Computed values

| crystal | space group | functional | remark | magnetic moment [μB/formula unit] |
|---|---|---|---|---|
| LiSiB | F-43m | r²SCAN | - | 0.00 |
| Rh₅LaP₂ | Immm, #71 | r²SCAN | - | 0.00 |
| V₂ScRb₃O₈ | P3̄m1, #164 | PBE+U | - | 0.00 |
| InIrCo₃Fe₃ | Pmmm, #47 | PBEsol | another spin order may be lower | 13.80 |
| Os₄Na₃O₁₂ | Im3̄, #204 | r²SCAN | - | 0.00 |
| BeFeSi | P4/nmm, #129 | r²SCAN | - | 0.00 |
| Sn₂HgCu₅Te₄Se₄ | P2, #3 | r²SCAN | - | 0.00 |
| NiCu | P-3m1 | LDA | - | 0.48 |
| SnZrSi₂Se₆ | C2, #5 | r2SCAN+rVV10 | - | 0.00 |
| FeGe₂Te₃ | Cm, #8 | r²SCAN | - | 0.00 |
| AlGaSe₃ | Cc, #9 | r2SCAN+rVV10 | - | 0.00 |
| Ir₄Ce₂LiSi₃ | P4̄m2, #115 | r²SCAN | - | 1.94 |
| cadmium indium telluride | P4̄2m, #111 | r2SCAN+rVV10 | - | 0.00 |
| BiAuBaLiP | P4/nmm, #129 | r²SCAN | - | 0.00 |
| V2(HPO4)3(PO4) | P1 | r2SCAN+U | - | 1.0 |
| V₃MoO₈ | C2/m, #12 | PBEsol | another spin order may be lower | 3.77 |
| HgLi₂Br₄ | Pc, #7 | PBEsol | - | 0.00 |
| Sc₂IF₅ | P4/mbm, #127 | r²SCAN | - | 0.00 |
| MoPaAlO₇ | R3m, #160 | r²SCAN | - | 0.00 |
| Bi₂LaO₄I | P4/mmm, #123 | r2SCAN+D4 | - | 0.00 |
| K3TcO3 | Cmcm | r²SCAN | - | 0.00 |
| Bi₂Pb₅Hg | Pmmm, #47 | r2SCAN+rVV10 | - | 0.00 |
| Ag₃AsSe₄ | Pmn2₁, #31 | r²SCAN | - | 0.00 |
| SrCrO3 | Pm-3m | r2SCAN+U | - | 0.00 |
| Cu3SiTe4 | I-42m | r2SCAN+rVV10 | - | 0.00 |
| Fe₃Mn | P4/mmm, #123 | PBEsol | other calculations of this phase find no net moment | 7.12 |
| NiV | I4₁/amd, #141 | r²SCAN | - | 1.56 |
| InCoMn₂ | F4̄3m, #216 | SOGGA | doubtful; another spin order may be lower | 1.95 |
| Ni₃VN | Pm3̄m, #221 | LAK | another spin order may be lower | 2.50 |
| K3ScCo2O6 | Pnnm | r²SCAN | - | 0.00 |
| NiCoPd₂Ca₂P₄ | C222, #21 | r²SCAN | another spin order may be lower | 1.53 |
| H₂MnFeO₄ | Pmc2₁, #26 | HSE06 | another spin order may be lower | 1.00 |